Calculations on full-Heusler Co2FeSn with r²SCAN yield a calculated band gap in the presence of spin-orbit coupling of 0.00 eV. Calculations on the (100) face of cubic Al4Co8FeZr3 in Pm-3m with r²SCAN yield a surface energy of 2.40 J/m2. With r²SCAN, we obtain for hexagonal AuLaZn in P-6m2 a maximum ρλ over the transport axes of 15.3 ×10⁻¹⁶ Ω m². Calculations on CuMn2Ti3(PO4)6 in P1 with r2SCAN+U yield an E_VBM − E_VBM(opposite spin) of 0.65 eV and a conduction band edge splitting ΔEc between spin channels of 0.48 eV.